Calculated properties

Within LDA, C49 TiSi2 is found to have a unit-cell volume (Z = 4) of 163.3 Å³.
Within r²SCAN, tetragonal SmVO4 (I41/amd, tetragonal) is found to have a conventional cell volume (Z = 4) of 337.4 Å³ and a volume per atom of 14.06 Å³.